First-principles data

compound	symmetry	system	theory	remark	enthalpy of formation [eV atom⁻¹]	experiment
Sn₂SSe₂Te	P3m1, no. 156	-	r²SCAN+rVV10	doubtful: it includes the strain energy of another functional's geometry	-0.4	-
V₂Rh₃Pd₃	Pmmm, no. 47	-	DFT (r2SCAN)	-	-0.3	-
Cu₂GaAlTe₄	I4̄, no. 82	-	r²SCAN+rVV10	-	-0.4	-
YZrGe	P4/nmm, no. 129	-	PET-OMat-S (machine-learned potential)	-	-0.7	-
Hf2Ge0.75Ni0.25	I4/mcm	random alloy	DFT (r2SCAN)	-	-0.6	-
CaRh₂GaSn	P4/nmm, no. 129	-	DFT (r2SCAN)	-	-0.7	-
SrMnAs	P4/nmm	-	r²SCAN+D3(BJ)	not the ground state; doubtful: it relaxed to a cell whose proportions differ from the given one's by over 8%	-0.8	-
ScZr₂TiBi₂	I4mm, no. 107	-	DFT (r2SCAN)	-	-0.4	-
ZrCoRu₂B	P4/mmm, no. 123	-	DFT (r2SCAN)	-	-0.5	-
InCrSbO₆	P4₂nm, no. 102	-	r²SCAN+U	-	-1.8	-
Ba₂Ag₃GaSn₄	P4̄m2, no. 115	-	DFT (r2SCAN)	-	-0.4	-
HgAt₂	P4₂/nmc, no. 137	-	r²SCAN+D3(BJ)	-	-0.5	-
FeRh₂Zn	Fm3̄m, no. 225	-	DFT (r2SCAN)	-	-0.4	-
Ta4IrZn3	Pmmm	-	optB88-vdW	doubtful: it includes the strain energy of another functional's geometry	-0.2	-
CaSnN₂	I4̄2d, no. 122	-	DFT (r2SCAN)	-	-0.6	-
Y₄Ni₂SiGe₃	Cm, no. 8	-	PET-OMat-S (machine-learned potential)	-	-0.8	-
Mo₃Ag	Immm, no. 71	-	SG4	-	0.4	-
Ag₃PdZn₂Si₄	C2, no. 5	-	rev-vdW-DF2	doubtful: it includes the strain energy of another functional's geometry	0.1	-
Ga₃PSe₃	Pmn2₁, no. 31	-	DFT (r2SCAN)	-	-0.6	-
Hf₆GaSb₂	P6̄2m, no. 189	-	DFT (r2SCAN)	-	-0.6	-
Sc2AsTe	R-3m	-	PET-OMat-S (machine-learned potential)	-	-1.3	-
Sc₂InAlGaN₅	Cm, no. 8	-	DFT-LDA	-	-1.3	-
Hg₀.₇₄₃Zn₀.₂₅₇Te	F4̄3m, no. 216	randomly substituted solid solution	r²SCAN+rVV10	-	-0.2	-
BaV₂O₅(SeO₃)	Pnma, no. 62	-	PBE+U	-	-2.3	-
NbNi2	Immm	-	MS-PBEl	-	-0.2	-
PuRh₃	Pm3̄m, no. 221	-	DFT (r2SCAN)	-	-0.5	formation enthalpy = -198 kJ/mol (298 K, Knudsen effusion mass spectrometry)
CsK₂LaBr₆	R3, no. 146	-	r²SCAN+rVV10	-	-2.1	-
InTi₅S₈	C2/m, no. 12	-	DFT (r2SCAN)	-	-1.5	-
LaY₃Pd₄O₁₀	Pm, no. 6	-	DFT (r2SCAN)	-	-2.4	-
MgCdSe2	P4/mmm	-	PET-OMat-S (machine-learned potential)	-	-0.8	-
Cu₂Sc₂O₅	Pna2₁, no. 33	-	hybrid DFT (HSE06)	-	-2.4	-
Ba₂SrGa₂	P3̄m1, no. 164	-	vdW-DF3-opt2	-	-0.3	-